Computed values

| formula | space group | method | result |
|---|---|---|---|
| B2 RuGa | - | r²SCAN | volume of the conventional unit cell (Z = 1) 27.03 Å³ |
| Al1 Ga1 N3 Y1 | P2_1, No. 4 | PBE | volume of the conventional unit cell (Z = 2) 157.2 Å³ |